DFT results

1. tetragonal WPd5Ag2 in #139: r²SCAN plasma energy ħω_p 3.40 eV, r.m.s. Fermi speed 2.93 ×10⁵ m/s, resistivity–mean free path product (ρλ) 14.4 ×10⁻¹⁶ Ω m², smallest principal plasma frequency 2.51 eV, ω_p,max 3.77 eV, resistivity × MFP along the best axis 12.7 ×10⁻¹⁶ Ω m²
2. orthorhombic In4P2Te3 in #44: r2SCAN+rVV10 volume 31.0 Å³/atom